First-principles data

Task: estimate the PBEsol against the same mixture relaxed again result for Zr2TiVN4 (space group No. 166) (compare: mixture).
Answer: formation energy with respect to competing phases (PBEsol) 116 meV atom⁻¹